Calculated properties

Compound  Symmetry  Functional  Result
GeAsSe(001) (Pnna) covered by YN(100) (Fm3̄m)  -  r²SCAN+rVV10 with HSE06 band edges  Ev(YN) - Ev(GeAsSe) 1.13 eV; Ec(YN) - Ec(GeAsSe) -0.08 eV
tetragonal TiNi₂Cu  I4/mmm, no. 139  r2SCAN meta-GGA  cell volume per atom 11.8 Å³/atom
orthorhombic AlGa₄N₃O₃  Pmm2, no. 25  r2SCAN meta-GGA  calculated density 4.953 g/cm3; ⟨dNN⟩ 1.853 Å; a 3.143 Å; b-axis length 9.480 Å; c-axis lattice parameter 4.454 Å; average distance between Al and its 4 nearest neighbours 1.900 Å
orthorhombic TiAuP  Pnma, no. 62  r²SCAN+rVV10  calculated density 9.46 g/cm3; E_hull (compound itself excluded from the hull) 310 meV per atom; cohesive energy per atom 4.67 eV atom⁻¹; DOS at the Fermi level 0.20 per eV per atom
tetragonal SrCaIr₂N₂  P4̄m2, no. 115  HSE06 hybrid DFT  theoretical band gap with SOC 0.00 eV
monoclinic Rb₂SbClF₆  C2/m, no. 12  r2SCAN meta-GGA  electron effective mass mn* (density of states) 1.0 m_e; effective conduction band density of states (300 K) 2.7e+19 cm^-3; energy separation to the next conduction band 3.19 eV; DOS effective mass m*_DOS (holes) 34 m_e; effective density of states at the valence band edge at 300 K 5.1e+21 cm^-3; VB1–VB2 splitting 0.15 eV
Y3Ag4Ge4  Immm  r2SCAN meta-GGA  imaginary part of the interband dielectric function at 0.5 eV 36; imaginary part of the interband dielectric function at 0.75 eV 20; imaginary part of the interband dielectric function at 1 eV 14; imaginary part of the interband dielectric function at 1.25 eV 15; imaginary part of the interband dielectric function at 1.5 eV 16; imaginary part of the interband dielectric function at 2 eV 18
rhombohedral HgBe₃S₃Se  R3m, no. 160  HSE06 hybrid DFT  heat of formation -0.81 eV atom⁻¹